According to r²SCAN with HSE06 band edges, Cl on the O site in Y6SeO12 (space group No. 148) (Wyckoff position 18f (0.04, 0.18, 0.89), chemical potentials set by the host's decomposition products) has a defect formation energy with EF halfway between the VBM and CBM of 2.60 eV.
At the r²SCAN with HSE06 band edges level, interstitial Ga in Sc3Ga5O12 (space group Ia-3d) (in the growth that favours it most) (remark: further charges may be stable) shows a defect formation energy with EF halfway between the VBM and CBM of 2.65 eV.
At the r²SCAN with HSE06 band edges level, Sb on Sn's site in Mg2SnSiP4 (space group I-4) (in the growth that favours it most) shows a defect formation energy with EF halfway between the VBM and CBM of 0.97 eV.
According to r²SCAN+rVV10 with HSE06 band edges, Er on the In site in Cu2InAlTe4 (space group No. 121) (optimal growth conditions for forming the defect) has a defect formation energy with EF halfway between the VBM and CBM of 1.14 eV.